Calculated properties

HSE06 gives Al vacancy in Cs3Al2Sb3 (space group P21/m) a transition level (+/-) above E_v of 0.58 eV and a transition level (+/-) below E_c of 0.67 eV.
r²SCAN+rVV10 gives Fe (100)/KBr (100) a smallest cross-interface atomic separation of 3.16 angstrom and an interfacial dipole shift of 1.40 eV.
r²SCAN+rVV10 with HSE06 band edges predicts that O_S in AsS2 (space group P2_1) (Wyckoff position 2a at (0.32, 0.51, 0.44), chemical potentials most favourable to the defect) (remark: further charges may be stable) has a ΔE_f(q = +2) with the Fermi energy at the VBM of 1.32 eV and a ΔE_f(q = 0) with the Fermi energy at the VBM of 0.33 eV.
r²SCAN+U+rVV10 gives BaMnCl4 (space group I4_1/amd) a distance to the convex hull of 79 meV/atom and a density of 2.82 g/cm^3.
r2SCAN gives Ca3BN3 (space group P4/mmm) (at T = 300 K) a κ_ph of 11 W m-1 K-1, a κ_lat without phonon-isotope scattering of 11 W m-1 K-1, a κ_lat (grain size 100 nm) of 7.8 W m-1 K-1, a thermal diffusivity of the lattice of 4.9 mm²/s, a constant-volume volumetric heat capacity ρc_v of 2.16 MJ/(m³ K) and an anharmonic phonon linewidth as a percentage of phonon frequency (weighted by heat capacity) of 1.6.
r2SCAN predicts that Sc2Cr4Al3C3 (space group C2/c) has a maximum spin moment within an atomic sphere of 1.38 Bohr magnetons and an altermagnetic stabilisation energy, min E_other − min E_AM of -33 meV per magnetic atom.
r²SCAN+U predicts that TaVO5 (space group C2/c) has a formation energy from the elements of -2.76 eV/atom.
r2SCAN predicts that Sc4ZrTiO2 (space group P-6m2) (superlattice with 1/1 periodicity) has a formation energy from the elements of -1.58 eV/atom.
HSE06 predicts that Ti3Te (space group Cmcm) has a formation energy from the elements of -0.38 eV/atom.
r²SCAN with spin–orbit coupling predicts that electron transport in ordered Mg0.125Cd0.875O (space group P3m1) (remark: The undoped crystal's own electrons and holes change the coefficient by 10 μV/K or more up to 10¹⁸ per cm³ at 600 K and up to 10¹⁹ at 900 K, and the second set's often at heavier doping and lower temperature too. Those values hang on the gap, and on giving electrons and holes the same relaxation time. r2SCAN usually makes a gap too narrow. HSE06 gives these bands a gap of 1.45 eV) has a thermoelectric power (TEP) at 900 K with doping of 1e+18 per cubic centimetre of -240 μV K⁻¹, a thermoelectric power (TEP) at 900 K with doping of 1e+19 per cubic centimetre of -201 μV K⁻¹ and a thermoelectric power (TEP) at 900 K with doping of 1e+20 per cubic centimetre of -82 μV K⁻¹.
BLYP gives zircon-type yttrium vanadate (remark: the highest of several in any direction) an ω_LO(q → 0) of 908 cm^-1.
r2SCAN predicts that Zr2S (space group P6_3/mmc) has a density of 5.81 g/cm^3, an energy relative to competing phases of 21 meV/atom, an E_coh of 6.01 eV/atom and a total DOS at the Fermi energy of 0.36 per eV per atom.